We ran r²SCAN+U on GaMoO4 in P21/c, #14 and found that its E_form is -2.01 eV atom⁻¹.

When WSeS in Pm is calculated with r²SCAN+rVV10, the E_form is -0.76 eV atom⁻¹.

We ran HSE06 on AgLaYAl in F-43m, #216 and found that its E_form is -0.38 eV atom⁻¹.

We ran HSE06 on elpasolite Cs2LiLaI6 and found that its E_form is -1.73 eV atom⁻¹.

We ran HSE06 on BaSnIr2O6 in Cmcm, #63 and found that its E_form is -1.45 eV atom⁻¹.

When InAu2SbBi2 in R3m, #160 is calculated with mBEEF (remark: doubtful: it includes the strain energy of another functional's geometry), the E_form is -0.13 eV atom⁻¹.

We ran r2SCAN on Mg3Au2Pb in P4/mmm, #123 and found that its E_form is -0.43 eV atom⁻¹.

We ran BLYP on A15 Ti3Ir and found that its E_form is -0.62 eV atom⁻¹.

When Ca4Ru3IrGa2Si2 in Fmm2, #42 is calculated with PET-MAD-S 1.6 (machine-learned potential), the E_form is -0.62 eV atom⁻¹.

When TiAuZnSn in Pmmm, #47 is calculated with HSE06, the E_form is -0.29 eV atom⁻¹.

When La5Fe2Ag in I4/mcm, #140 is calculated with r2SCAN, the E_form is 0.06 eV atom⁻¹.

We ran PET-OMAD-S+D3(BJ) (machine-learned potential) on ZrSeS4 in P2/m, #10 and found that its E_form is -0.77 eV atom⁻¹.

When Ba2Mg2AsSbF2 in P4mm, #99 is calculated with PET-MAD-S 1.6 (machine-learned potential), the E_form is -2.29 eV atom⁻¹.

When Ca2Pd3Ga in R-3m, #166 is calculated with WC (remark: doubtful: it includes the strain energy of another functional's geometry), the E_form is -0.80 eV atom⁻¹.

We ran r²SCAN+D3(BJ) on Sr2InBiO6 in C2/m, #12 (remark: doubtful: it includes the strain energy of another functional's geometry) and found that its E_form is -2.20 eV atom⁻¹.

We ran BEEF-vdW on Ga5AlN4As2 in P3m1, #156 and found that its E_form is -0.19 eV atom⁻¹.